First-principles data

HfZrIn6 in I4mm, 1 + 1 superlattice; AM05 (remark: doubtful: it includes the strain energy of another functional's geometry); heat of formation: -0.21 eV/atom
Fe2Pt in C2/m; r2SCAN meta-GGA; heat of formation: -0.21 eV/atom
Sc3RuAg2 in #123; vdW-DF3-opt2; heat of formation: -0.46 eV/atom
Ag2Sn3Br8 in #12; r2SCAN+rVV10; heat of formation: -0.66 eV/atom
AlMn in P4/mmm; MS2 (remark: not the ground state); heat of formation: -0.14 eV/atom [experiment: AlMn (phase not stated): formation enthalpy -43.4 kJ/mol]
ScTiNO2 in #74; MACE-MPA-0 (machine-learned potential); heat of formation: -2.58 eV/atom
Li2LaInTe4 in #10; r2SCAN meta-GGA; heat of formation: -1.10 eV/atom
HfPdNiGa in #216; RPA@r2SCAN; heat of formation: -0.61 eV/atom
Rb2In2TeS3 in #15; r2SCAN+rVV10; heat of formation: -1.08 eV/atom
SrRh2SiAs in #107; optB88-vdW; heat of formation: -0.86 eV/atom
InMoO4F in #12; r2SCAN meta-GGA; heat of formation: -2.18 eV/atom
CdI2-type hafnium(IV) telluride; r2SCAN meta-GGA; heat of formation: -0.99 eV/atom
NaIF6 in R-3; GGA-PBEsol; heat of formation: -1.90 eV/atom
PdCu4Sn in #216; SCAN; heat of formation: -0.05 eV/atom
La2Pd4CuSb3 in #115; r2SCAN meta-GGA; heat of formation: -0.89 eV/atom
Zr(BH4)4 in #215; r2SCAN+rVV10; heat of formation: -0.19 eV/atom
NiSiGe in F-43m; GGA-PBEsol; heat of formation: -0.30 eV/atom
URuSb2 in #129; r2SCAN+rVV10; heat of formation: -0.50 eV/atom
trilead tetraoxide in #135; optB86b-vdW; heat of formation: -1.12 eV/atom [experiment: formation enthalpy -734.7 kJ/mol (tetragonal, 298 K)]
TiIn in #51; TM; heat of formation: -0.19 eV/atom
Cr3Rh3Ir2 in Immm; r2SCAN meta-GGA; heat of formation: -0.16 eV/atom
V2MoSe6 in #12; OFR2 (remark: doubtful: it includes the strain energy of another functional's geometry); heat of formation: -0.71 eV/atom
NaLi2AcP2 in #164; r2SCAN meta-GGA; heat of formation: -1.08 eV/atom
KLiPb2S3 in #8; PET-MAD-S 1.6 (machine-learned potential); heat of formation: -0.97 eV/atom